DFT results

compound & symmetry & method & B0 [GPa] \\
\hline
Zr6AlGa2N3 & C2/m & SevenNet-0 (machine-learned potential) & 134 \\
Hf2Ta3Si4 & P21/c & r2SCAN meta-GGA & 195 \\